{"compound": "Zr4SnSiC2", "space_group": "P-6m2", "method": "r2SCAN", "energy above hull [meV/atom]": 101, "cohesive energy [eV/atom]": 6.60, "states at Fermi level [per eV per atom]": 0.31, "unenhanced Sommerfeld coefficient [mJ/(mol K²)]": 5.92, "density [g/cm³]": 6.49, "formation energy with spin-orbit coupling [eV/atom]": -0.858}
{"compound": "TiPt4Zn2Ga", "space_group": "P4/mmm", "method": "r2SCAN", "energy above hull [meV/atom]": 61, "cohesive energy [eV/atom]": 4.88, "states at Fermi level [per eV per atom]": 0.32, "unenhanced Sommerfeld coefficient [mJ/(mol K²)]": 5.92, "density [g/cm³]": 14.53, "formation energy with spin-orbit coupling [eV/atom]": -0.698}
{"compound": "strontium zinc ruthenium oxide (Sr2ZnRuO6)", "space_group": "I4/m", "method": "r2SCAN", "energy above hull [meV/atom]": 10, "cohesive energy [eV/atom]": 4.91, "states at Fermi level [per eV per atom]": 0.45, "unenhanced Sommerfeld coefficient [mJ/(mol K²)]": 10.5, "density [g/cm³]": 5.95}
{"compound": "ScAu2Ga intermetallic", "space_group": "P63/mmc", "method": "r2SCAN", "energy above hull [meV/atom]": 37, "cohesive energy [eV/atom]": 4.09, "states at Fermi level [per eV per atom]": 0.52, "unenhanced Sommerfeld coefficient [mJ/(mol K²)]": 4.92, "density [g/cm³]": 11.46, "formation energy with spin-orbit coupling [eV/atom]": -0.687}
{"compound": "barium nickel germanide (BaNiGe)", "space_group": "Pnma", "method": "r2SCAN", "energy above hull [meV/atom]": 0.0, "cohesive energy [eV/atom]": 4.07, "states at Fermi level [per eV per atom]": 0.65, "unenhanced Sommerfeld coefficient [mJ/(mol K²)]": 4.56, "density [g/cm³]": 5.90}
{"compound": "manganese phosphide (Mn2P3)", "space_group": "C2/m", "method": "r2SCAN", "energy above hull [meV/atom]": 66, "cohesive energy [eV/atom]": 3.74, "states at Fermi level [per eV per atom]": 0.24, "unenhanced Sommerfeld coefficient [mJ/(mol K²)]": 2.80, "density [g/cm³]": 4.97}
{"compound": "Mg3Pt3Al2 intermetallic", "space_group": "P63/mcm", "method": "r2SCAN", "energy above hull [meV/atom]": 74, "cohesive energy [eV/atom]": 4.52, "states at Fermi level [per eV per atom]": 0.30, "unenhanced Sommerfeld coefficient [mJ/(mol K²)]": 5.68, "density [g/cm³]": 8.96, "formation energy with spin-orbit coupling [eV/atom]": -0.824}
{"compound": "VCuSn4", "space_group": "P4/mcc", "method": "r2SCAN", "energy above hull [meV/atom]": 115, "cohesive energy [eV/atom]": 3.53, "states at Fermi level [per eV per atom]": 0.52, "unenhanced Sommerfeld coefficient [mJ/(mol K²)]": 7.32, "density [g/cm³]": 7.94, "formation energy with spin-orbit coupling [eV/atom]": 0.076}
{"compound": "sodium silver bromide (Na6AgBr8)", "space_group": "Fm-3m", "method": "r²SCAN+rVV10", "energy above hull [meV/atom]": 24, "cohesive energy [eV/atom]": 2.93, "states at Fermi level [per eV per atom]": 0.35, "unenhanced Sommerfeld coefficient [mJ/(mol K²)]": 12.4, "density [g/cm³]": 3.67}
{"compound": "ZrCu8In3 intermetallic", "space_group": "R3m", "method": "r2SCAN", "energy above hull [meV/atom]": 0.0, "cohesive energy [eV/atom]": 3.79, "states at Fermi level [per eV per atom]": 0.27, "unenhanced Sommerfeld coefficient [mJ/(mol K²)]": 7.6, "density [g/cm³]": 8.94}
{"compound": "Ba3Au2Al7", "space_group": "R-3m", "method": "r2SCAN", "energy above hull [meV/atom]": 101, "cohesive energy [eV/atom]": 3.56, "states at Fermi level [per eV per atom]": 0.46, "unenhanced Sommerfeld coefficient [mJ/(mol K²)]": 13.0, "density [g/cm³]": 5.84, "formation energy with spin-orbit coupling [eV/atom]": -0.392}
{"compound": "Nb3WTe7Se", "space_group": "R3m", "method": "r²SCAN+rVV10", "energy above hull [meV/atom]": 45, "cohesive energy [eV/atom]": 4.53, "states at Fermi level [per eV per atom]": 0.31, "unenhanced Sommerfeld coefficient [mJ/(mol K²)]": 8.9, "density [g/cm³]": 7.52, "formation energy with spin-orbit coupling [eV/atom]": -0.447}
{"compound": "ZrAu6Al2 intermetallic", "space_group": "P-3m1", "method": "r2SCAN", "energy above hull [meV/atom]": 97, "cohesive energy [eV/atom]": 4.06, "states at Fermi level [per eV per atom]": 0.42, "unenhanced Sommerfeld coefficient [mJ/(mol K²)]": 8.91, "density [g/cm³]": 13.74, "formation energy with spin-orbit coupling [eV/atom]": -0.366}
{"compound": "Pt6AuZn intermetallic", "space_group": "P4/mmm", "method": "r2SCAN", "energy above hull [meV/atom]": 44, "cohesive energy [eV/atom]": 5.03, "states at Fermi level [per eV per atom]": 0.83, "unenhanced Sommerfeld coefficient [mJ/(mol K²)]": 15.68, "density [g/cm³]": 19.46, "formation energy with spin-orbit coupling [eV/atom]": -0.148}
{"compound": "YZr4Ir5 intermetallic", "space_group": "P4/mmm", "method": "r2SCAN", "energy above hull [meV/atom]": 81, "cohesive energy [eV/atom]": 7.13, "states at Fermi level [per eV per atom]": 0.72, "unenhanced Sommerfeld coefficient [mJ/(mol K²)]": 16.9, "density [g/cm³]": 12.76, "formation energy with spin-orbit coupling [eV/atom]": -0.862}
{"compound": "MgIrPdSn", "space_group": "F-43m", "method": "r2SCAN", "energy above hull [meV/atom]": 41, "cohesive energy [eV/atom]": 4.53, "states at Fermi level [per eV per atom]": 0.46, "unenhanced Sommerfeld coefficient [mJ/(mol K²)]": 4.40, "density [g/cm³]": 11.31, "formation energy with spin-orbit coupling [eV/atom]": -0.463}
{"compound": "La3Co4Si4", "space_group": "Immm", "method": "r2SCAN", "energy above hull [meV/atom]": 103, "cohesive energy [eV/atom]": 5.03, "states at Fermi level [per eV per atom]": 0.70, "unenhanced Sommerfeld coefficient [mJ/(mol K²)]": 18.0, "density [g/cm³]": 6.30}
{"compound": "Sr6Ca12Mg intermetallic", "space_group": "R-3", "method": "r2SCAN", "energy above hull [meV/atom]": 96, "cohesive energy [eV/atom]": 1.89, "states at Fermi level [per eV per atom]": 1.29, "unenhanced Sommerfeld coefficient [mJ/(mol K²)]": 57.6, "density [g/cm³]": 1.92}
{"compound": "Zr2Co6C", "space_group": "Fm-3m", "method": "r2SCAN", "energy above hull [meV/atom]": 175, "cohesive energy [eV/atom]": 5.41, "states at Fermi level [per eV per atom]": 0.29, "unenhanced Sommerfeld coefficient [mJ/(mol K²)]": 6.21, "density [g/cm³]": 8.71}
{"compound": "magnesium titanium vanadium oxide (MgTi3V5O16)", "space_group": "P1", "method": "r2SCAN", "energy above hull [meV/atom]": 79, "cohesive energy [eV/atom]": 6.25, "states at Fermi level [per eV per atom]": 0.13, "unenhanced Sommerfeld coefficient [mJ/(mol K²)]": 7.8, "density [g/cm³]": 4.18}
{"compound": "Ti2Sn", "space_group": "I4/mmm", "method": "r2SCAN", "energy above hull [meV/atom]": 45, "cohesive energy [eV/atom]": 4.55, "states at Fermi level [per eV per atom]": 0.73, "unenhanced Sommerfeld coefficient [mJ/(mol K²)]": 5.13, "density [g/cm³]": 6.47, "formation energy with spin-orbit coupling [eV/atom]": -0.338}
{"compound": "YCu9Sn2 intermetallic", "space_group": "P4/mbm", "method": "r2SCAN", "energy above hull [meV/atom]": 19, "cohesive energy [eV/atom]": 3.96, "states at Fermi level [per eV per atom]": 0.21, "unenhanced Sommerfeld coefficient [mJ/(mol K²)]": 6.0, "density [g/cm³]": 8.59, "formation energy with spin-orbit coupling [eV/atom]": -0.153}
{"compound": "yttrium platinum silicide (Y2PtSi3)", "space_group": "P6/mmm", "method": "r2SCAN", "energy above hull [meV/atom]": 0.0, "cohesive energy [eV/atom]": 5.74, "states at Fermi level [per eV per atom]": 0.36, "unenhanced Sommerfeld coefficient [mJ/(mol K²)]": 5.10, "density [g/cm³]": 6.49, "formation energy with spin-orbit coupling [eV/atom]": -1.084}
{"compound": "silver manganese aluminum sulfide (Ag2Mn2AlS6)", "space_group": "C2/m", "method": "r2SCAN", "energy above hull [meV/atom]": 46, "cohesive energy [eV/atom]": 3.78, "states at Fermi level [per eV per atom]": 0.19, "unenhanced Sommerfeld coefficient [mJ/(mol K²)]": 4.8, "density [g/cm³]": 4.45}
{"compound": "LiYbNb2O6F", "space_group": "I-4m2", "method": "r2SCAN", "energy above hull [meV/atom]": 90, "cohesive energy [eV/atom]": 6.19, "states at Fermi level [per eV per atom]": 0.51, "unenhanced Sommerfeld coefficient [mJ/(mol K²)]": 13.1, "density [g/cm³]": 5.51, "formation energy with spin-orbit coupling [eV/atom]": -3.062}
{"compound": "Hf2CuGa2 intermetallic", "space_group": "C2/m", "method": "r2SCAN", "energy above hull [meV/atom]": 14, "cohesive energy [eV/atom]": 4.97, "states at Fermi level [per eV per atom]": 0.34, "unenhanced Sommerfeld coefficient [mJ/(mol K²)]": 3.95, "density [g/cm³]": 10.99, "formation energy with spin-orbit coupling [eV/atom]": -0.507}
{"compound": "TaMnNi6 intermetallic", "space_group": "P4/mmm", "method": "r2SCAN", "energy above hull [meV/atom]": 11, "cohesive energy [eV/atom]": 5.15, "states at Fermi level [per eV per atom]": 0.56, "unenhanced Sommerfeld coefficient [mJ/(mol K²)]": 10.56, "density [g/cm³]": 10.52, "formation energy with spin-orbit coupling [eV/atom]": -0.264}
{"compound": "BaScPd2 intermetallic", "space_group": "P4/mmm", "method": "r2SCAN", "energy above hull [meV/atom]": 80, "cohesive energy [eV/atom]": 4.23, "states at Fermi level [per eV per atom]": 0.46, "unenhanced Sommerfeld coefficient [mJ/(mol K²)]": 4.32, "density [g/cm³]": 7.25}
{"compound": "scandium manganese antimonide (Sc6MnSb2)", "space_group": "P-62m", "method": "r2SCAN", "energy above hull [meV/atom]": 0.0, "cohesive energy [eV/atom]": 4.25, "states at Fermi level [per eV per atom]": 0.47, "unenhanced Sommerfeld coefficient [mJ/(mol K²)]": 9.99, "density [g/cm³]": 4.59, "formation energy with spin-orbit coupling [eV/atom]": -0.644}
{"compound": "FeIr5 intermetallic", "space_group": "P4/mmm", "method": "r2SCAN", "energy above hull [meV/atom]": 41, "cohesive energy [eV/atom]": 6.76, "states at Fermi level [per eV per atom]": 0.79, "unenhanced Sommerfeld coefficient [mJ/(mol K²)]": 11.22, "density [g/cm³]": 20.29, "formation energy with spin-orbit coupling [eV/atom]": -0.046}
{"compound": "Fe6NiRh intermetallic", "space_group": "Cmmm", "method": "r2SCAN", "energy above hull [meV/atom]": 26, "cohesive energy [eV/atom]": 4.85, "states at Fermi level [per eV per atom]": 0.44, "unenhanced Sommerfeld coefficient [mJ/(mol K²)]": 8.32, "density [g/cm³]": 8.49}
{"compound": "Zr2Pt9In", "space_group": "P4/mmm", "method": "r2SCAN", "energy above hull [meV/atom]": 0.0, "cohesive energy [eV/atom]": 6.33, "states at Fermi level [per eV per atom]": 0.34, "unenhanced Sommerfeld coefficient [mJ/(mol K²)]": 9.7, "density [g/cm³]": 17.5, "formation energy with spin-orbit coupling [eV/atom]": -0.885}